Crystal, Symmetry, Functional, Result
Ni4PdZn5, P4/mmm, r²SCAN, unit cell volume 120.4 Å³; number of formula units Z 1; volume per atom 12.04 Å³
HfMnP, P-62m, r²SCAN, unit-cell volume (Z = 3) 130.0 Å³
Cd2HgS2Te, Imm2, r²SCAN, conventional cell volume (Z = 2) 342.7 Å³
Mg2Y3Sc, P4/mmm, GGA-PBEsol, conventional cell volume (Z = 1) 161.4 Å³
YPa3N4, P4/nmm, r²SCAN, unit-cell volume (16 atoms) 239.7 Å³; volume per atom 14.98 Å³
Heusler ZrRu2Sn, -, SCAN, unit cell volume 263.2 Å³; number of atoms in the cell 16; volume per atom 16.45 Å³
Na2LuScTe4, P2/m, GGA-PBEsol, unit cell volume (Z = 1) 231.5 Å³
Pt4CuAl3, P4/mmm, optB86b-vdW, volume of the conventional unit cell 114.2 Å³; number of atoms in the cell 8
Rb2CsKAg4S4, C2/m, HSE, unit cell volume (24 atoms) 666.3 Å³
SnGe4Te5, Cm, GGA-PBEsol, volume of the conventional unit cell (20 atoms) 542.6 Å³
TaWGe2Si2, P4/mmm, r²SCAN, cell volume V (Z = 1) 88.22 Å³
Ba2Ag6As5, I4/mmm, r²SCAN, unit cell volume 591.7 Å³; number of formula units Z 2; volume per atom 22.76 Å³
La4CoCl5, C2/m, r²SCAN, volume of the conventional unit cell (Z = 2) 615.4 Å³
CuGa3P2Te2, P-4m2, AM05, volume of the unit cell (Z = 1) 186.9 Å³; volume per atom 23.37 Å³
Co5Si, P4/mmm, r²SCAN, unit cell volume 64.15 Å³; number of atoms in the cell 6
YInAl2O6, Cm, r²SCAN, cell volume 225.7 Å³; number of formula units Z 2
K2Pd3Te4, Fmmm, r²SCAN+rVV10, unit-cell volume (Z = 4) 1049 Å³
DyNiGe, Pnma, GGA-PBE, unit cell volume 214.1 Å³; number of formula units Z 4
ScOI, Pmmn, r²SCAN, volume of the conventional unit cell 143.1 Å³; number of formula units Z 2; volume per atom 23.85 Å³
CdY2Ag, P4/mmm, LDA, unit-cell volume (4 atoms) 92.20 Å³
La4Ag3Cu, P4/mmm, GAM, unit-cell volume 234.2 Å³; number of atoms in the cell 8; volume per atom 29.28 Å³
La2CuNiRu2Ge4, C222, HSE, cell volume V 363.3 Å³; number of atoms in the cell 20
TaNbC2, Cm, GGA-PBE, unit cell volume 186.0 Å³; number of formula units Z 4
IrRhAgGa, F-43m, HSE, unit cell volume (Z = 4) 233.5 Å³